Task: estimate the r2SCAN result for In5 La5 O24 Sr4 Ta2 in P1.
Answer: unit cell volume (Z = 1) 567.6 Å³

Q: What does r2SCAN give for Mo4 Ni1 Pt2 Ru1 in Amm2?
A: The cell volume V is 233.1 Å³ and the number of atoms in the cell is 16.

Task: estimate the HSE06+D3(BJ) result for VZr2Se5S in Cm.
Answer: unit cell volume 395.4 Å³ and number of formula units Z 2

Q: What does PBEsol give for Al3 Ni1 Pd1 Pt1 Zr3 in P-62c?
A: The unit cell volume is 302.2 Å³ and the number of formula units Z is 2.

Q: What does PET-OMat-S (machine-learned potential) give for Lu2 Mg1 S3 in P-3m1?
A: The volume of the unit cell (Z = 1) is 114.4 Å³ and the volume per atom is 19.06 Å³.

Q: What does PET-MAD-S 1.6 (machine-learned potential) give for Au1 Ca1 P1 in P63/mmc?
A: The unit cell volume (6 atoms) is 125.5 Å³ and the volume per atom is 20.92 Å³.

Q: What does r2SCAN+rVV10 give for Cs3Zr7BCl20 in R-3c?
A: The unit cell volume (hexagonal axes, Z = 6) is 4816 Å³.

Q: What does r2SCAN give for Li1 N1 Ti2 in P63/mmc?
A: The cell volume (Z = 2) is 116.0 Å³ and the volume per atom is 14.50 Å³.

Task: estimate the r2SCAN+rVV10 result for AgHg2 in P63/mmc.
Answer: unit cell volume 125.0 Å³ and number of atoms in the cell 6

Q: What does vdW-DF3-opt2 give for Ca1 H1 in P4/nmm?
A: The conventional cell volume (4 atoms) is 81.08 Å³.

Task: estimate the HSE06+D3 result for CNH6F in R3m.
Answer: unit cell volume (hexagonal axes, 27 atoms) 220.5 Å³

Task: estimate the PBE result for Hf3SnO8 in I-42m.
Answer: cell volume 277.0 Å³ and number of formula units Z 2